compound; space group; functional; total magnetic moment per atom [Bohr magnetons per atom]
Co3IrN; Pm-3m; HSE; 1.35